Computed values

Hf4S5Te3 in Pm / r²SCAN+D3(BJ) / volume of the unit cell 311.1 Å³ / number of atoms in the cell 12
LiCo2SbSe4 in I-42m / PBEsol / unit cell volume (Z = 2) 349.5 Å³
Cs2GaAlSe4 in C2 / r²SCAN+rVV10 / cell volume (16 atoms) 532.3 Å³ / volume per atom 33.27 Å³
Ta3Ga in P4/mmm / HSE06 / unit-cell volume (Z = 1) 68.58 Å³
PdNi2Si3 in P4mm / MACE-MPA-0 (machine-learned potential) / unit cell volume (12 atoms) 149.1 Å³
BaSrHf2O6 in I-42m / PBE / cell volume V (20 atoms) 286.7 Å³
DyHoMgS4 in Imma / r2SCAN / volume of the unit cell (Z = 4) 685.2 Å³
CsLiGeF6 in P312 / PBEsol+D3(BJ) / cell volume (Z = 1) 147.3 Å³
C14 FeBe2 in P63/mmc / PBE / cell volume (12 atoms) 102.5 Å³ / volume per atom 8.540 Å³
CdSc4C2S in P-6m2 / r2SCAN / cell volume V 136.8 Å³ / number of formula units Z 1 / volume per atom 17.10 Å³
RbDyMgSe3 in Cmcm / r²SCAN+rVV10 / volume of the unit cell (24 atoms) 700.6 Å³
ZnHgS2 in P3m1 / Stillinger-Weber (force field) / cell volume 89.25 Å³ / number of atoms in the cell 4